Calculated properties

Q: What does r2SCAN+U shifted to the HSE06 gap give for triclinic Li2MnV(PO4)2(OH)2 (P-1, No. 2)?
A: The index of refraction at 589 nm along a principal axis tilted 36° from b is 1.75, the refractive index at 589 nm in a direction 44° from the a axis is 1.87 and the principal refractive index at 589 nm (axis inclined 13° to c) is 2.01.

Q: What does PBEsol give for orthorhombic BaAu2AlGa (Pmm2, No. 25) (superlattice, 1/1 stacking)?
A: The mean atomic volume is 22 Å³ per atom.

Task: estimate the r2SCAN result for orthorhombic CaO3 (Aea2, No. 41).
Answer: ω_max 928 cm^-1, average phonon frequency ⟨ω⟩ 363 cm^-1, θD (from mean phonon frequency) 696 K, largest gap in the phonon spectrum 177 cm^-1, zero-point vibrational energy (ZPVE) 67.4 meV atom⁻¹ and heat capacity per unit mass at constant volume and 298 K 0.864 J/g·K

Task: estimate the HSE06 result for mobile electrons in rhombohedral RbNdO2 (R-3m, No. 166).
Answer: S at carrier concentration 1e+18 cm⁻³ and T = 900 K -675 μV K⁻¹, S at carrier concentration 1e+19 cm⁻³ and T = 900 K -477 μV K⁻¹, S at carrier concentration 1e+20 cm⁻³ and T = 900 K -282 μV K⁻¹ and S at carrier concentration 1e+21 cm⁻³ and T = 900 K -116 μV K⁻¹

Task: estimate the HSE06 result for tetragonal Ca2AlTaO6 (I4/m, No. 87).
Answer: calculated minimum direct band gap 5.65 eV, calculated fundamental gap including spin–orbit effects 5.52 eV and calculated min. direct gap (incl. SOC) 5.56 eV

Q: What does r2SCAN+rVV10 give for cubic ordered InSb0.125As0.875 (F-43m, No. 216) (remark: without LO-TO splitting)?
A: The highest optical phonon frequency at Γ is 216 cm^-1.

Q: What does r2SCAN give for tetragonal Ca5Cu2Ag (I4/mcm, No. 140)?
A: The compression modulus is 33 GPa.

Task: estimate the r2SCAN result for monoclinic Sc5PS5 (C2/m, No. 12).
Answer: average net Bader charge per Sc atom 1.75 e, average net Bader charge per P atom -1.86 e and average net Bader charge per S atom -1.38 e

Task: estimate the r2SCAN+rVV10 result for hexagonal BaAgSb (P63/mmc, No. 194).
Answer: effective mass of electrons 0.30 mₑ

Task: estimate the r2SCAN+rVV10 result for the (100) orthorhombic SrY2Se4 surface (Pnma, No. 62).
Answer: surface energy σ 0.7 J/m2

Q: What does r2SCAN give for monoclinic Sc3Mg2Ga4 (C2/m, No. 12)?
A: The ρλ along the worst axis is 22.1 ×10⁻¹⁶ Ω m².

Task: estimate the r2SCAN+rVV10 result for monoclinic Cs3NaAu2P2 (Pm, No. 6).
Answer: NN Au–P separation 2.38 Å, NN Na–P separation 3.06 Å, NN Cs–P separation 3.45 Å and NN Cs–Na separation 3.61 Å

Q: What does r2SCAN give for tetragonal Al2CTe (I-42d, No. 122)?
A: The lowest Γ-point phonon frequency excluding acoustic modes (imaginary reported as negative) is 119.7 cm^-1, the mean κ_lat (T = 300 K) is 20.41 W m⁻¹ K⁻¹, the phonon thermal conductivity κph in the plane normal to c at 300 K is 19.86 W m⁻¹ K⁻¹, the phonon thermal conductivity along the c-axis at 300 K is 21.51 W m⁻¹ K⁻¹ and the Tr(κL)/3 at 300 K with zero isotopic mass variance is 21.70 W m⁻¹ K⁻¹.

Q: What does MACE-MPA-0 (machine-learned potential) give for rhombohedral LaCuSO (R3m, No. 160)?
A: The compression modulus is 70 GPa.

Task: estimate the HSE06 result for orthorhombic CaTa3ON5 (Cmcm, No. 63).
Answer: calculated band gap Eg 1.8 eV

Q: What does r2SCAN give for gamma2-CoZn13?
A: The G-modulus is 46.5 GPa, the E is 121 GPa, the Poisson's coefficient ν is 0.30, the density is 7.81 g/cc, the bulk modulus is 102 GPa and the universal elastic anisotropy index is 0.84.

Task: estimate the r2SCAN result for tetragonal MnPd12Bi3 (P4/mmm, No. 123).
Answer: mean Bader atomic volume of manganese 11.3 Å³, mean Bader atomic volume of palladium 16.6 Å³ and mean Bader atomic volume of bismuth 18.6 Å³

Task: estimate the r2SCAN result for melt-quenched amorphous Ge13Se87 (remark: a learned potential made the glass).
Answer: static dielectric constant ε0 7.641

Task: estimate the r2SCAN result for the dilute limit of Mg doping in orthorhombic MnCoSi (Pnma, No. 62) (remark: it replaces Mn; with a chemical potential of -0.43 eV for the replaced atom).
Answer: enthalpy of solution from the pure element 0.48 eV

Task: estimate the r2SCAN+U result for monoclinic ScV(PO4)2 (C2/m, No. 12) (calculated at 300 K).
Answer: lattice contribution to the thermal conductivity 12 W m⁻¹ K⁻¹, lattice thermal conductivity without isotope scattering 12 W m⁻¹ K⁻¹, lattice contribution to the thermal conductivity with 100 nm grains 8.1 W m⁻¹ K⁻¹, thermal diffusivity of the lattice 5.2 mm²/s, isochoric heat capacity per unit volume 2.37 MJ/(m³ K) and heat-capacity-weighted anharmonic linewidth-to-frequency ratio in percent 1.3

Task: estimate the r2SCAN result for hexagonal LaAuZn (P-6m2, No. 187).
Answer: ρλ along the worst axis 15.3 ×10⁻¹⁶ Ω m²

Task: estimate the r2SCAN + SOC result for mobile electrons in monoclinic HfTi2Ni4As4 (Pm, No. 6) (remark: The undoped crystal's own electrons and holes change the coefficient by 10 μV/K or more up to 10²¹ per cm³ at 300 K, up to 10²¹ at 600 K and up to 10²¹ at 900 K, and the second set's often at heavier doping and lower temperature too. Those values hang on the overlap, and on giving electrons and holes the same relaxation time. r2SCAN can close a real gap. HSE06 gives these bands no gap).
Answer: highest power factor normalised by the relaxation time at 300 K 4.0 ×10¹⁰ W/(m K² s), highest power factor normalised by the relaxation time at 600 K 3.0 ×10¹⁰ W/(m K² s) and highest power factor normalised by the relaxation time at 900 K 1.3 ×10¹⁰ W/(m K² s)

Task: estimate the r2SCAN+rVV10 result for the (10-1) monoclinic Ag2CdSiS4 surface (Pc, No. 7).
Answer: surface energy σ 0.6 J/m2

Q: What does r2SCAN+rVV10 give for cubic K2SCl6 (Fm-3m, No. 225)?
A: The electron DOS mass mde is 1.2 mₑ, the effective DOS Nc (T = 300 K) is 3.4e+19 per cm³, the E_CB2 − E_CB1 is 1.16 eV, the effective mass of holes is 2.0 mₑ, the valence-band density-of-states effective mass is 8.8 mₑ and the effective density of states in the valence band at 300 K is 6.5e+20 per cm³.